First-principles data

formula; space group; theory; lowest optical phonon at the zone centre (negative if imaginary) [cm⁻¹]
tetragonal Co5Al4Ge; P4/mmm; r²SCAN; 93.44
orthorhombic MgInNO; Pmc21; SevenNet-l3i5 (machine-learned potential); 72.71
tetragonal AgAl4; I4/m; GGA-PBEsol; 98.69
triclinic C2BrNO; P-1; rVV10; 38.57